Computed values

Y2ScHf3N6 (C2/m) by r2SCAN → stiffness matrix element C11 465 GPa, stiffness matrix element C12 103 GPa, stiffness matrix element C13 108 GPa, stiffness matrix element C22 450 GPa, stiffness matrix element C23 133 GPa, stiffness matrix element C33 445 GPa
alpha-LiUO2(AsO4) by r2SCAN → stiffness matrix element C24 -17.5 GPa, stiffness matrix element C25 6.1 GPa, stiffness matrix element C26 3.0 GPa, stiffness matrix element C34 -18.4 GPa, stiffness matrix element C35 13.2 GPa, stiffness matrix element C36 2.2 GPa
La3Cu2Al2 (Immm) by r2SCAN → stiffness matrix element C44 26.0 GPa, stiffness matrix element C55 0.3 GPa, stiffness matrix element C66 30.7 GPa
zinc cadmium thiocyanate (I-4) by r2SCAN → stiffness matrix element C16 -0.6 GPa